Task: estimate the MACE-MPA-0 (machine-learned potential) result for AgCoSi2 in Pmn2_1, no. 31.
Answer: cell volume 113.0 Å³ and number of formula units Z 2

Task: estimate the DFT-PBEsol result for Ruddlesden-Popper strontium orthotitanate in I4/mmm, no. 139.
Answer: cell volume 188.4 Å³ and number of formula units Z 2

Q: What does DFT-PBEsol give for InHf4C2Se in P-6m2, no. 187?
A: The cell volume is 130.8 Å³, the number of formula units Z is 1 and the volume per atom is 16.35 Å³.

Task: estimate the DFT (LDA) result for Cu3P in P63/mmc.
Answer: cell volume (8 atoms) 95.47 Å³

Q: What does DFT (r2SCAN) give for LaRh3Sb2 in C2/m?
A: The cell volume is 723.2 Å³, the number of formula units Z is 6 and the volume per atom is 20.09 Å³.

Task: estimate the PBE+D3(BJ) result for S in C2.
Answer: cell volume 143.0 Å³ and number of atoms in the cell 6

Q: What does DFT-PBEsol give for cubic lanthanum titanium trioxide in Pm-3m, no. 221?
A: The cell volume is 59.64 Å³ and the number of formula units Z is 1.

Q: What does DFT (r2SCAN) give for GeRuO4 in I4_1md, no. 109?
A: The cell volume is 239.0 Å³ and the number of atoms in the cell is 24.

Task: estimate the DFT-PBEsol result for Au3VS3Te in R3m.
Answer: cell volume (hexagonal axes, 24 atoms) 595.2 Å³

Task: estimate the PET-MAD-S 1.6+D3(BJ) (machine-learned potential) result for H4PbNCl3 in R3.
Answer: cell volume (hexagonal axes) 521.1 Å³, number of formula units Z 3 and volume per atom 19.30 Å³

Task: estimate the DFT (r2SCAN) result for orthorhombic cesium lead bromide in Pnma, no. 62.
Answer: cell volume 769.6 Å³ and number of atoms in the cell 20

Q: What does DFT (r2SCAN) give for Ni2Ti2GeSi in Pmc2_1, no. 26?
A: The cell volume is 160.0 Å³, the number of formula units Z is 2 and the volume per atom is 13.33 Å³.